{"compound": "CuMgS2", "space_group": "P-6m2", "method": "DFT-PBE", "volume of the unit cell (Z = 3) [Å³]": 245.9, "volume per atom [Å³]": 20.49}
{"compound": "tetragonal HfZrIn", "space_group": "P4/nmm", "method": "DFT-r2SCAN", "volume of the unit cell (Z = 2) [Å³]": 138.7}
{"compound": "Mg3ZnO4", "space_group": "R-3m", "method": "MACE-MPA-0 (machine-learned potential)", "volume of the unit cell (hexagonal axes) [Å³]": 234.6, "number of atoms in the cell": 24}
{"compound": "orthorhombic HfZrTiN3", "space_group": "Imm2", "method": "SevenNet-l3i5 (machine-learned potential)", "volume of the unit cell [Å³]": 135.2, "number of formula units Z": 2, "volume per atom [Å³]": 11.26}